orthorhombic calcium chloride (100) on hexagonal tungsten disulfide (0001) | r2SCAN+rVV10 with HSE06 band edges | valence band lineup (CaCl2 measured from WS2): -3.37 eV | conduction band lineup (CaCl2 measured from WS2): 2.18 eV
rhombohedral alumina(01-12) on cubic yttrium nitride (100) | r2SCAN+rVV10 with HSE06 band edges | valence band lineup (Al2O3 measured from YN): -2.71 eV | conduction band lineup (Al2O3 measured from YN): 4.42 eV
Fdd2 PtF4(010) on R-3c Al2O3(0001), fit 2 | r2SCAN+rVV10 with HSE06 band edges | valence band lineup (PtF4 measured from Al2O3): -0.0541 eV | conduction band lineup (PtF4 measured from Al2O3): -4.95 eV
Pm-3m LaAlO3(110) on Pn-3m SiC2N4(110) | r2SCAN+rVV10 with HSE06 band edges | valence band lineup (LaAlO3 measured from SiC2N4): -0.11 eV | conduction band lineup (LaAlO3 measured from SiC2N4): -0.81 eV
PuBr3-type dysprosium chloride (021) on cubic silicon(111), coincidence cell 2 | r2SCAN+rVV10 with HSE06 band edges (remark: 4f levels left out) | valence band lineup (DyCl3 measured from Si): -3.21 eV | conduction band lineup (DyCl3 measured from Si): 0.455 eV
rhombohedral strontium nitride bromide (10-14) on 2H-AgAlO2(10-10) | r2SCAN+rVV10 with HSE06 band edges | valence band lineup (Sr2NBr measured from AgAlO2): 2.03 eV | conduction band lineup (Sr2NBr measured from AgAlO2): 2.03 eV
B1 potassium iodide (110) on cubic indium phosphide (110) | r2SCAN+rVV10 with HSE06 band edges | valence band lineup (KI measured from InP): -1.87 eV | conduction band lineup (KI measured from InP): 1.46 eV
trigonal tin diselenide (0001) on monoclinic bismuth dioxide (111) | r2SCAN+rVV10 with HSE06 band edges | valence band lineup (SnSe2 measured from BiO2): 0.93 eV | conduction band lineup (SnSe2 measured from BiO2): -0.11 eV
Fm-3m Cs2TeCl6(100) on P21/c TaON(100) | r2SCAN+rVV10 with HSE06 band edges | valence band lineup (Cs2TeCl6 measured from TaON): -0.344 eV | conduction band lineup (Cs2TeCl6 measured from TaON): -0.233 eV
cubic ceria(110) on tetragonal AlInP2(100) [zincblende (110)] | r2SCAN+rVV10 with HSE06 band edges | valence band lineup (CeO2 measured from AlInP2): -2.42 eV | conduction band lineup (CeO2 measured from AlInP2): -1.13 eV
perovskite yttrium scandate (100) on tetragonal Ga2AsP(112) [zincblende (110)] | r2SCAN+rVV10 with HSE06 band edges | valence band lineup (YScO3 measured from Ga2AsP): -3.04 eV | conduction band lineup (YScO3 measured from Ga2AsP): 1.50 eV
γ-AgI(110) on tetragonal tin dioxide (100) | r2SCAN+rVV10 with HSE06 band edges | valence band lineup (AgI measured from SnO2): 2.43 eV | conduction band lineup (AgI measured from SnO2): 1.85 eV
tetragonal zinc gallium telluride (100) on cubic magnesium aluminate (100) | r2SCAN+rVV10 with HSE06 band edges | valence band lineup (ZnGa2Te4 measured from MgAl2O4): 4.66 eV | conduction band lineup (ZnGa2Te4 measured from MgAl2O4): -1.07 eV
cubic boron phosphide (111)B on orthorhombic calcium orthostannate (010) | r2SCAN+rVV10 with HSE06 band edges | valence band lineup (BP measured from Ca2SnO4): 3.24 eV | conduction band lineup (BP measured from Ca2SnO4): 0.72 eV
Fm-3m RbCl(100) on Fm-3m HfO2(110) | r2SCAN+rVV10 with HSE06 band edges | valence band lineup (RbCl measured from HfO2): -1.41 eV | conduction band lineup (RbCl measured from HfO2): -0.55 eV
Pm-3m SrTiO3(100) on R-3m NaN3(01-12) | r2SCAN+rVV10 with HSE06 band edges | valence band lineup (SrTiO3 measured from NaN3): 0.04 eV | conduction band lineup (SrTiO3 measured from NaN3): -1.86 eV
monoclinic Y2MoO6(010) on rhombohedral alumina(11-23) | r2SCAN+rVV10 with HSE06 band edges | valence band lineup (Y2MoO6 measured from Al2O3): -0.107 eV | conduction band lineup (Y2MoO6 measured from Al2O3): -4.97 eV
Fm-3m BaTe(100) on Cmc21 Cs2S3(010) | r2SCAN+rVV10 with HSE06 band edges | valence band lineup (BaTe measured from Cs2S3): 0.36 eV | conduction band lineup (BaTe measured from Cs2S3): -0.02 eV
rhombohedral aluminum fluoride (01-12) on cubic zirconia(110) | r2SCAN+rVV10 with HSE06 band edges | valence band lineup (AlF3 measured from ZrO2): -7.62 eV | conduction band lineup (AlF3 measured from ZrO2): -1.87 eV
tetragonal silver indium sulfide (110) on tetragonal cadmium tin phosphide (110) | r2SCAN+rVV10 with dielectric-dependent hybrid r2SCAN band edges (remark: not checked against measurements) | valence band lineup (AgInS2 measured from CdSnP2): -0.60 eV | conduction band lineup (AgInS2 measured from CdSnP2): -0.13 eV
tetragonal magnesium fluoride (101) on rhombohedral Sr3P2O8(0001) | r2SCAN+rVV10 with HSE06 band edges | valence band lineup (MgF2 measured from Sr3P2O8): -4.68 eV | conduction band lineup (MgF2 measured from Sr3P2O8): -2.59 eV
hafnium oxide (010) (Pbca) on rhombohedral magnesium titanate (01-12) | r2SCAN+rVV10 with HSE06 band edges | valence band lineup (HfO2 measured from MgTiO3): 0.64 eV | conduction band lineup (HfO2 measured from MgTiO3): 1.39 eV
trigonal silica(10-10) on titanium dioxide (110) (P42/mnm), coincidence cell 3 | r2SCAN+rVV10 with HSE06 band edges | valence band lineup (SiO2 measured from TiO2): -1.10 eV | conduction band lineup (SiO2 measured from TiO2): 3.39 eV
trigonal lanthanum oxide (0001) on chalcopyrite magnesium germanium arsenide (110) | r2SCAN+rVV10 with HSE06 band edges | valence band lineup (La2O3 measured from MgGeAs2): -2.09 eV | conduction band lineup (La2O3 measured from MgGeAs2): 1.67 eV
cubic cadmium sulfide (110) on monoclinic arsenic triselenide (010) | r2SCAN+rVV10 with HSE06 band edges | valence band lineup (CdS measured from As2Se3): -0.56 eV | conduction band lineup (CdS measured from As2Se3): -0.42 eV
monoclinic InGa3N4(010) [wurtzite (11-20)] on orthorhombic Na3AgO2(001) | r2SCAN+rVV10 with HSE06 band edges | valence band lineup (InGa3N4 measured from Na3AgO2): -0.14 eV | conduction band lineup (InGa3N4 measured from Na3AgO2): -0.24 eV
I-42m Cu2ZnGeS4(110) on F-43m AlSb(110) | r2SCAN+rVV10 with HSE06 band edges | valence band lineup (Cu2ZnGeS4 measured from AlSb): -0.66 eV | conduction band lineup (Cu2ZnGeS4 measured from AlSb): -0.55 eV
rhombohedral molybdenum disulfide (0001) on tetragonal copper indium sulfide (101) | r2SCAN+rVV10 with HSE06 band edges | valence band lineup (MoS2 measured from CuInS2): 0.0180 eV | conduction band lineup (MoS2 measured from CuInS2): 0.240 eV
F-43m SiC(110) on P-3m1 SrMg2Bi2(0001) | r2SCAN+rVV10 with HSE06 band edges | valence band lineup (SiC measured from SrMg2Bi2): -1.78 eV | conduction band lineup (SiC measured from SrMg2Bi2): -0.12 eV
rhombohedral GST124(0001) on hexagonal boron nitride (0001) | r2SCAN+rVV10 with HSE06 band edges | valence band lineup (GeSb2Te4 measured from BN): 2.12 eV
cubic lead selenide (100) on tetragonal InGaP2(100) [zincblende (110)] | r2SCAN+rVV10 with HSE06 band edges | valence band lineup (PbSe measured from InGaP2): 0.35 eV
orthorhombic rhodium(III) sulfide (100) on cubic indium phosphide (100) | r2SCAN+rVV10 with HSE06 band edges | valence band lineup (Rh2S3 measured from InP): 0.313 eV | conduction band lineup (Rh2S3 measured from InP): 0.0755 eV